Computed values

tetragonal ZrAg$_{2}$CuLiSe$_{4}$ [P$\bar{4}$2m, no. 111] by PBEsol → unit cell volume (Z = 1) 212.5 Å³
tetragonal InAsS$_{4}$ [I$\bar{4}$, no. 82] by r²SCAN+rVV10 → unit cell volume (12 atoms) 303.5 Å³
rhombohedral aluminum indium sulfide (AlInS$_{2}$) [R$\bar{3}$m, no. 166] by TM → unit cell volume (hexagonal axes) 237.7 Å³, number of formula units Z 3
monoclinic Ga$_{5}$PAs$_{2}$Sb$_{2}$ [Cm, no. 8] by r²SCAN → unit cell volume 489.7 Å³, number of formula units Z 2
rhombohedral scandium antimonide (Sc$_{3}$Sb$_{2}$) [R$\bar{3}$m, no. 166] by r²SCAN-L → unit cell volume (hexagonal axes) 770.1 Å³, number of atoms in the cell 30
Na3LiTi4Ir4Sn4 [P-43m] by MACE-MPA-0 (machine-learned potential) → unit cell volume 265.7 Å³, number of atoms in the cell 16
Bi2Fe4O9 [Pbam] by HSE06+D3 (remark: D3 may have made this false) → unit cell volume 397.8 Å³, number of formula units Z 2, volume per atom 13.26 Å³
hexagonal NaBF$_{4}$ [P6$_{2}$22, no. 180] by r²SCAN+rVV10 → unit cell volume 239.9 Å³, number of formula units Z 3
hexagonal ruthenium germanide (Ru$_{3}$Ge) [P6$_{3}$/mmc, no. 194] by LDA → unit cell volume (8 atoms) 106.6 Å³
tetragonal Mg$_{5}$PdAl intermetallic [P4/mmm, no. 123] by HSE06 → unit cell volume 143.9 Å³, number of atoms in the cell 7
rhombohedral Ag$_{4}$Cu$_{3}$Al intermetallic [R3m, no. 160] by PBEsol → unit cell volume (hexagonal axes) 351.1 Å³, number of atoms in the cell 24
trigonal lanthanum tin carbide (La$_{9}$Sn$_{3}$C$_{2}$) [P$\bar{3}$m1, no. 164] by r²SCAN → unit cell volume 411.2 Å³, number of formula units Z 1